Q: What does BEEF-vdW give for IrNb2Ru5 in Amm2, #38?
A: The unit-cell volume (16 atoms) is 239.2 Å³.

Q: What does DFT-LDA give for BaPH in R3m?
A: The unit-cell volume (hexagonal axes) is 207.2 Å³ and the number of atoms in the cell is 9.

Task: estimate the GGA-PBE result for CaP2Pd2 in I4/mmm, #139.
Answer: unit-cell volume (10 atoms) 169.5 Å³

Q: What does HSE give for K6SrCl8 in Fm-3m?
A: The unit-cell volume is 2054 Å³ and the number of atoms in the cell is 60.